- MgZr8 [I4/mmm]: r²SCAN net moment m per formula unit 0.00 Bohr magnetons